{"formula": "La2SiO2", "sg": "I4/mmm", "xc": "r²SCAN", "heat of formation [eV per atom]": -2.48}
{"formula": "AuCuMnRh", "sg": "No. 119", "xc": "r²SCAN", "Mn-3d N(E_F) per eV per Mn atom": 0.38, "Rh-4d N(E_F) per eV per Rh atom": 0.89, "Cu-3d N(E_F) per eV per Cu atom": 0.18, "Au-5d N(E_F) per eV per Au atom": 0.12}
{"formula": "film of P3₂21 SiO₂(10-10) on I-42d CaGeN₂(100)", "xc": "r2SCAN+rVV10", "closest atomic contact across the interface [Å]": 1.69}
{"formula": "SrMgCu2Si2", "sg": "P-3m1", "xc": "r²SCAN", "stiffness coefficient c11 [GPa]": 180, "stiffness coefficient c12 [GPa]": 41.4, "stiffness coefficient c13 [GPa]": 38.0, "stiffness coefficient c33 [GPa]": 112, "stiffness coefficient c44 [GPa]": 41.4, "stiffness coefficient c14 [GPa]": 10.0}
{"formula": "SrHI (strontium hydride iodide)", "sg": "No. 129", "xc": "r2SCAN+rVV10", "electron effective mass in the ab plane [m₀]": 0.51, "electron effective mass m_e* along the c direction [m₀]": 0.36}
{"formula": "LaRh₅Sb₂", "sg": "No. 71", "xc": "r²SCAN", "volume [Å³ per atom]": 18.7}
{"formula": "HgK₂Se₂", "sg": "No. 139", "xc": "LDA", "theoretical band gap E_g [eV]": 1.38}
{"formula": "LiAlTe₂ (lithium aluminum telluride)", "sg": "No. 122", "case": "at 300 K", "xc": "r2SCAN+rVV10", "phonon frequency below which 50% of the heat is carried for a grain size of 100 nm [cm^-1]": 50, "phonon frequency below which 90% of the heat is carried for a grain size of 100 nm [cm^-1]": 88}
{"formula": "chalcopyrite zinc germanium arsenide", "xc": "r²SCAN", "heat of formation [eV per atom]": -0.23, "experimental value": "formation enthalpy = -73.2 kJ/mol"}
{"formula": "Co2RuGa3", "sg": "P4/mmm", "xc": "r²SCAN", "reflectance at 450 nm [%]": 40, "reflectance at 550 nm [%]": 49, "reflectance at 633 nm [%]": 52, "reflectance at 650 nm [%]": 52}
{"formula": "film of I4/mcm V₅Si₃(101) on Pm-3m Cu₃Au(111)", "xc": "r2SCAN+rVV10", "ideal work of separation [J m-2]": 3.29, "closest atomic contact across the interface [Å]": 2.37, "Φ(V₅Si₃) − Φ(Cu₃Au) [eV]": -0.66}
{"formula": "CaF₈La₂", "sg": "No. 12", "xc": "r²SCAN", "slope of E_g versus pressure [meV/GPa]": 42.2, "theoretical change in band gap per unit volumetric strain [eV]": -3.39, "theoretical a_V (lowest direct gap) [eV]": -2.83, "bulk modulus [GPa]": 80.3}
{"formula": "Sr4RhTaO8", "sg": "Cmmm", "case": "Sr on Rh's site, in the growth that favours it most", "xc": "r2SCAN with HSE06 band edges", "remark": "further charges may be stable", "defect formation energy of the -1 charge state for E_F at the valence band edge [eV]": 3.79}
{"formula": "P41212 SiO2(001) on I-42d MgGeP2(100)", "xc": "r2SCAN+rVV10 with HSE06 band edges", "barrier height for holes going from SiO₂ to MgGeP₂ [eV]": -3.14, "barrier height for electrons going from MgGeP₂ to SiO₂ [eV]": 2.33}
{"formula": "CsPd2Bi2", "sg": "C2/m", "xc": "r2SCAN+rVV10", "d_NN(Pd–Bi) [Å]": 2.70, "d_NN(Cs–Pd) [Å]": 3.79}
{"formula": "La6In2CO", "sg": "Fm-3m", "xc": "r²SCAN", "DOS at E_F [per eV per atom]": 0.45}
{"formula": "a-Ge₂₄Si₃₆Te₄₀", "xc": "r2SCAN+rVV10", "remark": "a learned potential made the glass", "high-frequency dielectric constant": 14.2, "static dielectric constant": 17.6}
{"formula": "Cd2ZnTe3", "sg": "Cc", "case": "interstitial H, in the growth that favours it most", "xc": "r2SCAN+rVV10 with HSE06 band edges", "defect formation energy of the +1 charge state for E_F at the valence band edge [eV]": 1.16, "defect formation energy of the -1 charge state for E_F at the valence band edge [eV]": 3.14}
{"formula": "VB (vanadium monoboride)", "sg": "No. 141", "xc": "r²SCAN", "interband ε_2 at 0.5 eV": 61, "interband ε_2 at 0.75 eV": 50, "interband ε_2 at 1 eV": 38, "interband ε_2 at 1.25 eV": 29, "interband ε_2 at 1.5 eV": 26, "interband ε_2 at 2 eV": 23}
{"formula": "Ca₂OSc₂Sn₂", "sg": "No. 139", "xc": "r²SCAN", "DOS at E_F [per eV per atom]": 0.10}
{"formula": "OPr₂Se₂", "sg": "No. 14", "xc": "r²SCAN", "stiffness coefficient c44 [GPa]": 39.2, "stiffness coefficient c55 [GPa]": 31.0, "stiffness coefficient c66 [GPa]": 44.7, "stiffness coefficient c15 [GPa]": -9.5, "stiffness coefficient c25 [GPa]": -3.5, "stiffness coefficient c35 [GPa]": -6.3}
{"formula": "CuLaPd₄Sb₂", "sg": "No. 166", "xc": "r²SCAN", "principal EFG component V_zz at the La site [×10²¹ V/m²]": -1.63, "η of the EFG at La": 0.00, "absolute value of the nuclear quadrupole coupling constant of lanthanum [MHz]": 8.10, "maximum lanthanum nuclear quadrupole resonance (NQR) frequency [MHz]": 1.74, "principal EFG component V_zz at the Cu site [×10²¹ V/m²]": 0.12, "η of the EFG at Cu": 0.00}
{"formula": "AcSbS3", "sg": "P212121", "xc": "r2SCAN+rVV10", "net magnetization [μB/atom]": 0.00}
{"formula": "F₆WY", "sg": "No. 225", "xc": "GGA-PBEsol", "remark": "without LO-TO splitting", "maximum zone-center phonon frequency (no LO-TO splitting) [cm^-1]": 597}